DFT results

According to PET-OMat-S (machine-learned potential), ScPtSn in No. 216 has a volume of the unit cell of 266.2 Å³ and a number of atoms in the cell of 12.
According to HSE12s, Cd7S2Se3Te2 in R3m has a volume of the unit cell (hexagonal axes, Z = 3) of 1243 Å³.
According to r2SCAN+rVV10, CdBeTe₂ in No. 33 has a volume of the unit cell (16 atoms) of 444.3 Å³ and a volume per atom of 27.77 Å³.
According to MACE-MPA-0 (machine-learned potential), WC-type ZrS has a volume of the unit cell (2 atoms) of 35.43 Å³.